r2SCAN predicts that tetragonal Sn6Rh4Y in #121 has an absorption of a small sphere in water (400 to 700 nm) of 10 μm²/μm³ and an absorption of a small sphere in water (700 to 1350 nm) of 5.4 μm²/μm³. r2SCAN gives Mg2Rh3Si in Cmmm an absorption of a small sphere in water (400 to 700 nm) of 19 μm²/μm³ and an absorption of a small sphere in water (700 to 1350 nm) of 6.0 μm²/μm³. r2SCAN gives tetragonal SnGa2K2 in #139 an absorption of a small sphere in water (400 to 700 nm) of 13 μm²/μm³ and an absorption of a small sphere in water (700 to 1350 nm) of 6.8 μm²/μm³. r2SCAN gives trigonal AlCa3Li2 in #164 an absorption of a small sphere in water (400 to 700 nm) of 40 μm²/μm³ and an absorption of a small sphere in water (700 to 1350 nm) of 9.0 μm²/μm³. r2SCAN gives ZrReSi in P-62m an absorption of a small sphere in water (400 to 700 nm) of 6.9 μm²/μm³ and an absorption of a small sphere in water (700 to 1350 nm) of 2.5 μm²/μm³. r2SCAN gives cubic Sn4Cu3O12 in #204 an absorption of a small sphere in water (400 to 700 nm) of 10 μm²/μm³ and an absorption of a small sphere in water (700 to 1350 nm) of 1.4 μm²/μm³. r2SCAN predicts that Sr3Cu3Zn8 in Immm has an absorption of a small sphere in water (400 to 700 nm) of 24 μm²/μm³ and an absorption of a small sphere in water (700 to 1350 nm) of 5.2 μm²/μm³. r2SCAN predicts that orthorhombic RhMg4Ca in #51 has an absorption of a small sphere in water (400 to 700 nm) of 26 μm²/μm³ and an absorption of a small sphere in water (700 to 1350 nm) of 4.1 μm²/μm³. r2SCAN gives Er6Zn23 in Fm-3m an absorption of a small sphere in water (400 to 700 nm) of 12 μm²/μm³ and an absorption of a small sphere in water (700 to 1350 nm) of 3.6 μm²/μm³. r2SCAN predicts that cubic ZnPtNiTa in #216 has an absorption of a small sphere in water (400 to 700 nm) of 12 μm²/μm³ and an absorption of a small sphere in water (700 to 1350 nm) of 6.9 μm²/μm³. r2SCAN gives tetragonal Zn5Cu4Pt in #123 an absorption of a small sphere in water (400 to 700 nm) of 27 μm²/μm³ and an absorption of a small sphere in water (700 to 1350 nm) of 1.8 μm²/μm³. r2SCAN gives tetragonal Au8Sc in #139 an absorption of a small sphere in water (400 to 700 nm) of 20 μm²/μm³ and an absorption of a small sphere in water (700 to 1350 nm) of 4.0 μm²/μm³.